Cd vacancy in Cu2CdSiTe2S2 in Fmm2 (in the growth that favours it most) was studied in r²SCAN with HSE06 band edges, where its formation energy with Fermi level in mid gap equals 0.37 eV.

V_Cd in Ag3BiCd2O6 in C2/m (equilibrated with the crystal's decomposition phases) was studied in r²SCAN with HSE06 band edges, where its formation energy with Fermi level in mid gap equals 4.51 eV.

Cl_S in RbKS in Pnma (at the allowed chemical potentials that minimize its formation energy) was studied in r²SCAN+rVV10 with HSE06 band edges, where its formation energy with Fermi level in mid gap equals -0.33 eV.

Within r²SCAN with HSE06 band edges, O_N in rhombohedral beta-CuSCN (equilibrated with the crystal's decomposition phases) is found to have a formation energy with Fermi level in mid gap of 1.12 eV.

Within r²SCAN with HSE06 band edges, F_S in Sc2SeS2 in Immm (at the allowed chemical potentials that minimize its formation energy) is found to have a formation energy with Fermi level in mid gap of 0.37 eV.

Within r²SCAN with HSE06 band edges, Cl_O in Lu4Hf3O12 in P-1 (most favourable growth environment for this defect, position 2i, (x, y, z) = (0.41, 0.58, 0.18)) (remark: further charges may be stable) is found to have a formation energy with Fermi level in mid gap of 1.14 eV.

Within r²SCAN with HSE06 band edges, interstitial H in Lu5GaS9 in P-1 (in the growth that favours it most) is found to have a formation energy with Fermi level in mid gap of 1.26 eV.

Sn_Bi in orthorhombic BiTaO4 (at the allowed chemical potentials that minimize its formation energy) was studied in r²SCAN with HSE06 band edges (remark: further charges may be stable), where its formation energy with Fermi level in mid gap equals 1.05 eV.

Se_Te in BaPdTe in I4_1md (at the allowed chemical potentials that minimize its formation energy) was studied in r²SCAN+rVV10 with HSE06 band edges, where its formation energy with Fermi level in mid gap equals 0.53 eV.

Cl_Se in Ge4Se9 in Pca2_1 (4a site at x = 0.15, y = 0.34, z = 0.48, growth conditions giving the lowest defect formation energy) was studied in r²SCAN+rVV10 with HSE06 band edges, where its formation energy with Fermi level in mid gap equals 1.28 eV.

Within r²SCAN with HSE06 band edges, P_Ga in ordered Ga0.25Al0.75P in P-43m (at the allowed chemical potentials that minimize its formation energy) is found to have a formation energy with Fermi level in mid gap of 1.62 eV.

Within r²SCAN with HSE06 band edges, V_Ba in Ba2Y2O5 in C2/m (at the allowed chemical potentials that minimize its formation energy) (remark: further charges may be stable) is found to have a formation energy with Fermi level in mid gap of -0.14 eV.

Si_N in Sr2(CN2)Cl2 in C2/m (at the allowed chemical potentials that minimize its formation energy) was studied in r²SCAN with HSE06 band edges (remark: further charges may be stable), where its formation energy with Fermi level in mid gap equals 4.61 eV.

Within r²SCAN+rVV10 with HSE06 band edges, V_S in Ag3SbSe2S2 in C2 (at the allowed chemical potentials that minimize its formation energy) (remark: further charges may be stable) is found to have a formation energy with Fermi level in mid gap of 0.65 eV.

Within r²SCAN with HSE06 band edges, Ca_Ti in CaTiTeO6 in P312 (at the allowed chemical potentials that minimize its formation energy) (remark: further charges may be stable) is found to have a formation energy with Fermi level in mid gap of 4.19 eV.

O_P in Ca6Sb2AsP in P2_1/c (at the allowed chemical potentials that minimize its formation energy) was studied in r²SCAN+rVV10 with HSE06 band edges (remark: further charges may be stable), where its formation energy with Fermi level in mid gap equals 1.52 eV.

Within r²SCAN with HSE06 band edges, V_Sr in SrCa2O3 in P-3m1 (at the allowed chemical potentials that minimize its formation energy) is found to have a formation energy with Fermi level in mid gap of 0.03 eV.

La on Ba's site in Ba13Sn8Si6As22 in I-42m (site 16j at 0.13 0.37 0.58, in the growth that favours it most) was studied in r²SCAN+rVV10 with HSE06 band edges (remark: further charges may be stable), where its formation energy with Fermi level in mid gap equals 0.66 eV.

Tm on Ag's site in TmAgSe2 in P212121 (in the growth that favours it most) was studied in r²SCAN with HSE06 band edges (remark: further charges may be stable), where its formation energy with Fermi level in mid gap equals 2.21 eV.

Si_Ga in AgCuGa2O4 in P-6m2 (at the allowed chemical potentials that minimize its formation energy) was studied in r²SCAN with HSE06 band edges, where its formation energy with Fermi level in mid gap equals 1.32 eV.

H_i in SrZnF4 in I4_1/a (at the allowed chemical potentials that minimize its formation energy) was studied in r²SCAN with HSE06 band edges, where its formation energy with Fermi level in mid gap equals 0.42 eV.

Within r²SCAN with HSE06 band edges, Cd vacancy in CdZnGe2P4 in I-4 (in the growth that favours it most) is found to have a formation energy with Fermi level in mid gap of 1.59 eV.

V_O in Na4Pt3TiO8 in C2/m (8j site at (0.04, 0.26, 0.32), most favorable growth conditions for the defect) was studied in r²SCAN with HSE06 band edges (remark: further charges may be stable), where its formation energy with Fermi level in mid gap equals 1.55 eV.

Zn_Cu in stannite Cu2ZnGeSe4 in I-42m (at the allowed chemical potentials that minimize its formation energy) was studied in r²SCAN with HSE06 band edges, where its formation energy with Fermi level in mid gap equals 0.33 eV.